First-principles data

Task: estimate the PBEsol+DMFT result for MoO5Sb (C2/c) (at 4 GPa).
Answer: electronic heat capacity coefficient γ 5.180 mJ/(mol K²)